{"formula": "As4CaCu6K2O18", "sg": "C2, no. 5", "xc": "r2SCAN+U", "energy above the convex hull [meV atom⁻¹]": 0.0, "density [g/cc]": 4.30}